Calculated properties

Compound  Space group  Functional  Result
Ag<sub>3</sub>SeO<sub>3</sub>F<sub>3</sub>  R3, No. 146  r2SCAN  cell volume V (hexagonal axes, Z = 3) 428.8 Å³
TiCu<sub>2</sub>Al  Pm-3m, No. 221  r2SCAN  unit-cell volume 217.5 Å³; number of formula units Z 4
lead chlorobromide  Pnma, No. 62  r²SCAN+rVV10  cell volume V (12 atoms) 325.4 Å³; volume per atom 27.12 Å³
MnFe<sub>4</sub>CoRh<sub>2</sub>  P4/mmm, No. 123  r2SCAN  unit cell volume (8 atoms) 101.8 Å³